Calculated properties

With r²SCAN, we obtain for HfTi3 (space group P63/mmc) a cell volume of 148.7 Å³ and a number of formula units Z of 2. Calculations on TaWCN (space group P3m1) with r²SCAN yield a cell volume of 128.6 Å³, a number of atoms in the cell of 12 and a volume per atom of 10.72 Å³. With SevenNet-l3i5 (machine-learned potential), we obtain for intermetallic CoCuSnBi (space group P3m1, #156) a cell volume of 76.73 Å³ and a number of atoms in the cell of 4. Calculations on BaSrTiPbO6 (space group Pmm2) with PBE yield a cell volume (10 atoms) of 146.9 Å³. With EAM (force field), we obtain for intermetallic PdCu2Ag6 (space group Immm, #71) a cell volume (18 atoms) of 284.7 Å³. Calculations on the lithium cobalt fluoride LiCoF4 (space group P21/c, #14) with r2SCAN+U yield a cell volume of 127.8 Å³ and a number of atoms in the cell of 12. With r2SCAN+rVV10, we obtain for the strontium bismuth telluride Sr2Bi2Te5 (space group P-3m1, #164) a cell volume of 323.6 Å³ and a number of atoms in the cell of 9. Calculations on Ta2Mo3 (space group C2/m) with MACE-MPA-0 (machine-learned potential) yield a cell volume (10 atoms) of 166.9 Å³ and a volume per atom of 16.69 Å³.